First-principles data

Within PET-OMAD-S (machine-learned potential), HgZnSeTe (#160) is found to have a unit-cell volume (hexagonal axes) of 339.9 Å³ and a number of formula units Z of 3.
langasite-type La3Ga5ZrO14 was studied in DFT (r2SCAN), where its unit-cell volume (23 atoms) equals 308.4 Å³.
Within PET-MAD-S 1.6 (machine-learned potential), AgCd (#221) is found to have a unit-cell volume (2 atoms) of 37.53 Å³ and a volume per atom of 18.77 Å³.
Within DFT (PBEsol), HfZr2Pt2NiAl3 (Ima2) is found to have a unit-cell volume (36 atoms) of 602.7 Å³.